Computed values

r²SCAN with HSE06 band edges gives K on Ba's site in BaSn(PO4)2 (C2/m) (remark: further charges may be stable) a zero phonon line (electron capture at charge 0) of 4.36 eV, a relaxation energy (electron capture at charge 0) of 1.43 eV, a mean phonon energy (electron capture at charge 0) of 83 meV, a lower bound on the Huang Rhys factor (electron capture at charge 0) of 17.1, a classical barrier to nonradiative capture (electron capture at charge 0) of 1.50 eV and an emission peak if radiative (electron capture at charge 0) of 2.93 eV. r²SCAN gives Y4PtCu3 (Pmm2) an absorption of a small sphere in water (400 to 700 nm) of 27 μm²/μm³ and an absorption of a small sphere in water (700 to 1350 nm) of 5.6 μm²/μm³.